We ran r2SCAN with the gap of HSE06, with independent particles on ordered Mg₀.₇₅Zn₀.₂₅Te (P4̄3m) and found that its max. principal RI (λ = 1550 nm) is 2.38.